DFT results

ScIr4Al3 in #123 was studied in r²SCAN, where its total DOS at the Fermi energy calculated with SOC equals 0.17 per eV per atom and its SOC-corrected cohesive energy equals 6.08 eV atom⁻¹.
Within r²SCAN, WRuB4 in #187 is found to have a total DOS at the Fermi energy calculated with SOC of 0.33 per eV per atom and a SOC-corrected cohesive energy of 6.72 eV atom⁻¹.
Within r²SCAN+rVV10, La5SnBi2 in #55 is found to have a total DOS at the Fermi energy calculated with SOC of 0.93 per eV per atom.
Within r²SCAN, PdAgSn in #129 is found to have a total DOS at the Fermi energy calculated with SOC of 0.35 per eV per atom.
Within r²SCAN, NiTeSe2 in #166 is found to have a total DOS at the Fermi energy calculated with SOC of 0.53 per eV per atom.
Ta6CrFe5 in Cmmm was studied in r²SCAN, where its total DOS at the Fermi energy calculated with SOC equals 0.59 per eV per atom and its SOC-corrected cohesive energy equals 6.01 eV atom⁻¹.
HfZr2InC in P4/mmm was studied in r²SCAN, where its total DOS at the Fermi energy calculated with SOC equals 0.47 per eV per atom.
ScPt4ZnGa2 in #123 was studied in r²SCAN, where its total DOS at the Fermi energy calculated with SOC equals 0.26 per eV per atom.
Within r²SCAN, Sr2Ir2Ge in C2/c is found to have a total DOS at the Fermi energy calculated with SOC of 0.19 per eV per atom.
ordered Ba0.5Ca0.5Pt4B in #191 was studied in r²SCAN, where its total DOS at the Fermi energy calculated with SOC equals 0.43 per eV per atom.
Within r²SCAN, Hf2N in #164 is found to have a total DOS at the Fermi energy calculated with SOC of 0.71 per eV per atom and a SOC-corrected cohesive energy of 6.98 eV atom⁻¹.
Cs5Au2Po in I4/mcm was studied in r²SCAN, where its total DOS at the Fermi energy calculated with SOC equals 0.63 per eV per atom.
Within r²SCAN, Li3Ta12O31 in #6 is found to have a total DOS at the Fermi energy calculated with SOC of 0.009 per eV per atom and a SOC-corrected cohesive energy of 6.95 eV atom⁻¹.
Pd14InSb in #123 was studied in r²SCAN, where its total DOS at the Fermi energy calculated with SOC equals 0.88 per eV per atom.
Within r²SCAN, Hf6Co16Si7 in Fm-3m is found to have a total DOS at the Fermi energy calculated with SOC of 0.39 per eV per atom and a SOC-corrected cohesive energy of 5.53 eV atom⁻¹.
Within r²SCAN, MgHf2Rh3 in #123 is found to have a total DOS at the Fermi energy calculated with SOC of 0.48 per eV per atom and a SOC-corrected cohesive energy of 5.82 eV atom⁻¹.